With r2SCAN + SOC, we obtain for p-type transport in MgSrBaAsP in Cmc21 a highest power factor over relaxation time (300 K) of 6.5 ×10¹⁰ W/(m K² s), a highest power factor over relaxation time (600 K) of 18 ×10¹⁰ W/(m K² s) and a highest power factor over relaxation time (900 K) of 28 ×10¹⁰ W/(m K² s).
Calculations on CuP4N7 in Pmn21 with r²SCAN yield an energy above hull of 22 meV/atom, a cohesive energy of 4.60 eV/atom and a density of 3.40 g/cm³.